Simulation summary

[DFT (PBEsol)] Co2I3N5Ti10 (#115): volume of the unit cell = 665.6 Å³, number of atoms in the cell = 40
[r²SCAN+rVV10] Co2MoSi2Ti (#122): volume of the unit cell = 331.2 Å³, number of atoms in the cell = 24
[HSE06 hybrid DFT] Ge4In3O14Y (#166): volume of the unit cell (hexagonal axes, 66 atoms) = 699.7 Å³, volume per atom = 10.60 Å³
[r2SCAN meta-GGA] ordered YSc0.5Al0.5N2 (#10): volume of the unit cell (8 atoms) = 98.43 Å³
[DFT (PBEsol)] Au2Ge2SrTh (#164): volume of the unit cell = 139.3 Å³, number of formula units Z = 1
[DFT (PBEsol)] cubic perovskite BaMoO3 (Pm-3m): volume of the unit cell = 65.10 Å³, number of formula units Z = 1
[MACE-MPA-0 (machine-learned potential)] O8Si2TiZr (#1): volume of the unit cell = 247.5 Å³, number of formula units Z = 1
[MACE-MPA-0 (machine-learned potential)] ordered SnS1.25Te0.75 (#160): volume of the unit cell (hexagonal axes) = 1006 Å³, number of atoms in the cell = 36